We ran r²SCAN with HSE06 band edges on Eu on La's site in RbLaW2O8 [C2/m] and found that its ZPL energy for hole capture by the -1 charge state is 3.18 eV, its relaxation energy for hole capture in charge state -1 is 0.52 eV, its average phonon energy ⟨ħω⟩ for hole trapping at a defect of charge -1 is 64 meV, its Huang–Rhys factor (lower bound) for hole capture in the -1 charge state is 8.1, its classical barrier height E$_b$ for nonradiative h⁺ capture at q = -1 is 3.41 eV and its luminescence band maximum for radiative capture of a hole by the defect with charge -1 is 2.66 eV.
When the Te self-interstitial in monoclinic AlGaTe$_3$ [Cc] is calculated with r²SCAN+rVV10 with HSE06 band edges, the ZPL energy for electron capture by the +1 charge state is 1.07 eV, the reorganization energy for electron capture by the q = +1 defect is 0.18 eV, the luminescence band maximum for radiative capture of an electron by the defect with charge +1 is 0.89 eV and the spectral width of the emission at room temperature (e⁻ capture, initial q = +1) is 0.24 eV.
We ran r²SCAN with HSE06 band edges on K substituting for Ba in orthorhombic BaSi$_6$ON$_8$ [Imm2] (remark: further charges may be stable) and found that its ZPL energy for electron capture by the 0 charge state is 4.54 eV, its reorganization energy for electron capture by the q = 0 defect is 0.94 eV, its mean phonon energy ħω for electron capture at q = 0 is 85 meV, its S (Huang–Rhys, lower bound) for e⁻ capture at q = 0 is 11.1, its classical barrier for nonradiative electron capture in the 0 charge state is 3.47 eV and its luminescence band maximum for radiative capture of an electron by the defect with charge 0 is 3.61 eV.